Simulation summary

Task: estimate the r2SCAN meta-GGA result for a dilute Si impurity in Y₃NiIr₂In₃ (#189) (remark: it replaces In).
Answer: heat of solution at saturation 0.63 eV and change of volume -8.4 Å³ per solute atom

Q: What does r2SCAN meta-GGA give for a dilute Mn impurity in Nb₆Zn₇ (#166) (remark: it replaces Zn)?
A: The heat of solution at saturation is 0.14 eV, the change of volume is 1.3 Å³ per solute atom and the solute moment is 3.6 μB.